First-principles data

crystal, symmetry, method, result
rutile vanadium dioxide, "P4₂/mnm, no. 136", PBEsol, cell volume 58.40 Å³; number of formula units Z 2; volume per atom 9.734 Å³
BaSrTiSe4, P21/m, r²SCAN, unit cell volume 429.4 Å³; number of formula units Z 2; volume per atom 30.67 Å³
intermetallic Ba₂SrAg, "Pnma, no. 62", r2SCAN+rVV10, unit cell volume (Z = 4) 741.2 Å³; volume per atom 46.33 Å³
indium aluminum selenide InAlSe₃, "R32, no. 155", PET-MAD-S 1.6 (machine-learned potential), "unit cell volume (hexagonal axes, 30 atoms) 693.1 Å³; volume per atom 23.10 Å³"
TlSe-type InGaSe2, I4/mcm, PBEsol, unit-cell volume 392.7 Å³; number of atoms in the cell 16
lanthanum platinum silicide LaPt₂Si₂, "P4/nmm, no. 129", r²SCAN, conventional cell volume 183.0 Å³; number of formula units Z 2
thallium sodium rhodium fluoride Tl₂NaRhF₆, "Fm-3m, no. 225", PET-OMAD-S (machine-learned potential), unit cell volume (Z = 4) 610.4 Å³; volume per atom 15.26 Å³
Pb5ZnSe2Te4, P3m1, r²SCAN, conventional cell volume (12 atoms) 482.2 Å³
TiTeSe, P21/m, r2SCAN+rVV10, unit cell volume 151.7 Å³; number of formula units Z 2
yttrium rhenium iron boride YReFe₂B₂, "R-3m, no. 166", r²SCAN, "unit cell volume (hexagonal axes, Z = 18) 1344 Å³; volume per atom 12.44 Å³"
titanium mononitride, "Cm, no. 8", PET-OMat-S (machine-learned potential), conventional cell volume 86.04 Å³; number of atoms in the cell 8
Al₃Ga₅N₆As₂, "P3m1, no. 156", HSE06, unit-cell volume 215.1 Å³; number of formula units Z 1
GeOS, "Cmc2₁, no. 36", r2SCAN+rVV10, cell volume V 226.8 Å³; number of formula units Z 4
intermetallic CuAl₅, "P4/mmm, no. 123", EAM (force field), unit cell volume (Z = 1) 95.33 Å³
In2Ge3Te3O18, R32, r²SCAN, "unit-cell volume (hexagonal axes, 78 atoms) 927.4 Å³"
BaCr₂P₄O₁₄, "P-1, no. 2", r2SCAN+U, cell volume V 276.8 Å³; number of formula units Z 1
iron nickel boride FeNiB₂, "P2₁/m, no. 11", PBEsol, cell volume (Z = 2) 61.91 Å³
RuOs3GeSn3, P1, PBE, unit cell volume 139.5 Å³; number of atoms in the cell 8
C15 Co₂Zr, "Fd-3m, no. 227", r²SCAN, conventional cell volume 320.1 Å³; number of formula units Z 8
sodium platinum sulfide Na₂PtS₂, "Cmc2₁, no. 36", SevenNet-l3i5 (machine-learned potential), conventional cell volume (Z = 4) 413.6 Å³
titanium gallium nitride Ti₇GaN₂, "Fm-3m, no. 225", SevenNet-0 (machine-learned potential), unit cell volume (40 atoms) 571.9 Å³
intermetallic BaZn₂Al₂, "I4/mmm, no. 139", r2SCAN+rVV10, unit cell volume 219.0 Å³; number of formula units Z 2
ThScGe4, Amm2, r²SCAN, cell volume V (Z = 2) 252.4 Å³
Hf5Co2Ir, I4/mcm, r²SCAN, unit cell volume 572.5 Å³; number of formula units Z 4